Task: estimate the r2SCAN result for interstitial S in Pt5Ge (C2/m).
Answer: E_b of one added S atom -1.66 eV, relaxation volume of one S interstitial 23.1 Å³ and M_tot(host cell + one S atom) − M_tot(host cell) 0.00 μB